Calculated properties

NiAs-type MgSe (P63/mmc) by DFT (PBE) => unit-cell volume (Z = 2) 83.70 Å³
AlAgScLi (I-4m2) by HSE06 hybrid DFT => unit cell volume (Z = 2) 135.4 Å³